With r2SCAN and r2SCAN+rVV10, we obtain for InSbSe [Cm] (remark: signs depend on the cell's orientation) a lattice contribution to the linear electro-optic coefficient r33 of -1.35 pm/V, a lattice contribution to the linear electro-optic coefficient r11 of -3.20 pm/V, a lattice contribution to the linear electro-optic coefficient r13 of -1.29 pm/V, a lattice contribution to the linear electro-optic coefficient r31 of -1.66 pm/V, a lattice contribution to the linear electro-optic coefficient r51 of -0.92 pm/V and a lattice contribution to the linear electro-optic coefficient r53 of -0.56 pm/V.

With r2SCAN meta-GGA, we obtain for the rubidium copper palladium fluoride RbCuPdF5 [Imma, No. 74] an E_above_hull of 16 meV atom⁻¹, a crystal binding energy relative to isolated atoms of 3.65 eV atom⁻¹ and a D_calc of 4.69 g/cm^3.

With rVV10, we obtain for C7H4BrNS [P2_1, No. 4] a computed band gap E_g of 2.3 eV.

With HSE06 hybrid DFT, we obtain for Rb3Mn2I2Br5 [I4/mmm, No. 139] a computed band gap E_g of 4.1 eV.

With r2SCAN meta-GGA, we obtain for K2Al2O2TeS [Pmm2] a computed band gap E_g of 0.0 eV.

Calculations on the strontium iron boride SrFe12B6 [R-3m, No. 166] with r2SCAN meta-GGA yield a B NQCC (absolute value) of 0.850 MHz and a highest zero-field quadrupole resonance frequency of the B nuclei of 0.439 MHz.

With DFT-LDA, we obtain for CS2 [Pa-3, No. 205] (ε_biax = +1.6% in the (001) plane) a computed E_g (direct) of 3.343 eV.

With r2SCAN meta-GGA, we obtain for MgCo2Sn2 intermetallic [Pmmn, No. 59] a plasma energy ħω_p of 2.04 eV, a root-mean-square Fermi velocity of 2.17 ×10⁵ m/s, a resistivity–mean free path product (ρλ) of 28.5 ×10⁻¹⁶ Ω m², an ω_p,min of 1.92 eV, a Drude plasma energy (maximum over directions) of 2.19 eV and a resistivity scaling figure of merit ρλ for the best axis of 25.3 ×10⁻¹⁶ Ω m².